First-principles data

Q: What does r2SCAN give for BaSe2S (space group P-421m)?
A: The cell volume per atom is 28.1 Å³/atom.

Q: What does r2SCAN give for BaNa6P (space group R-3m)?
A: The cell volume per atom is 41.5 Å³/atom.

Q: What does PBEsol give for Mg2RhIn3 (space group R-3m)?
A: The cell volume per atom is 20.8 Å³/atom.

Q: What does MACE-MPA-0+D3(BJ) (machine-learned potential) give for ordered Sn0.5Ge0.5 (space group P3m1)?
A: The cell volume per atom is 28.0 Å³/atom.

Task: estimate the PET-OMat-S+D3(BJ) (machine-learned potential) result for BiGaCl6 (space group R-3).
Answer: cell volume per atom 24.7 Å³/atom

Q: What does r2SCAN give for LaY4Mg (space group P4/mmm)?
A: The cell volume per atom is 32.4 Å³/atom.

Task: estimate the HSE06 result for ordered Zr0.75Ti0.25O2 (space group Fmm2).
Answer: cell volume per atom 11.0 Å³/atom

Task: estimate the r2SCAN result for MoFe2Rh5 (space group I4/mmm).
Answer: cell volume per atom 13.6 Å³/atom

Task: estimate the MACE-MPA-0 (machine-learned potential) result for Pd4Ni (space group I4/mmm) (uniaxial strain ε = +2% along [110]).
Answer: cell volume per atom 14.7 Å³/atom

Task: estimate the r2SCAN result for Au3GaSi (space group Cmcm).
Answer: cell volume per atom 24.6 Å³/atom

Task: estimate the PBEsol result for CrO (space group P42/mmc) (remark: not the ground state).
Answer: cell volume per atom 11.2 Å³/atom

Q: What does r2SCAN give for CoAl2 (space group P4/mmm)?
A: The cell volume per atom is 14.6 Å³/atom.

Task: estimate the r2SCAN result for PbCd6O8 (space group Fm-3m).
Answer: cell volume per atom 13.9 Å³/atom

Q: What does HSE06 give for ordered CuIn0.5Ga0.5Se0.5S1.5 (space group Cm)?
A: The cell volume per atom is 20.9 Å³/atom.

Q: What does PBEsol give for Ru3CoNiGa5 (space group P4mm) (P = 8 GPa)?
A: The cell volume per atom is 12.3 Å³/atom.

Q: What does PET-OMAD-S (machine-learned potential) give for RbCu4S3 (space group P4/mmm)?
A: The cell volume per atom is 17.3 Å³/atom.

Task: estimate the r2SCAN+rVV10 result for CaAcAgTe3 (space group P21/m).
Answer: cell volume per atom 32.5 Å³/atom

Q: What does r2SCAN give for MgHg2Zn3Te6 (space group P3m1) (uniaxial strain ε = -2.4% along [0001])?
A: The cell volume per atom is 31.3 Å³/atom.

Q: What does r2SCAN+U give for Rb2BaNp2O7 (space group I4/mmm)?
A: The cell volume per atom is 18.1 Å³/atom.

Task: estimate the PET-OMAD-S (machine-learned potential) result for ordered Cd0.2Hg0.4Zn0.4Se (space group R3m).
Answer: cell volume per atom 26.0 Å³/atom

Q: What does r2SCAN+U+rVV10 give for KCuRhBr6 (space group C2)?
A: The cell volume per atom is 29.4 Å³/atom.

Q: What does PET-OMat-S (machine-learned potential) give for ordered Ta2.5Nb1.5Au (space group Amm2)?
A: The cell volume per atom is 18.1 Å³/atom.

Q: What does r2SCAN+rVV10 give for HfNi4As4 (space group I4/mmm)?
A: The cell volume per atom is 15.9 Å³/atom.

Q: What does r2SCAN+U+rVV10 give for NaMnBr3 (space group R-3)?
A: The cell volume per atom is 27.1 Å³/atom.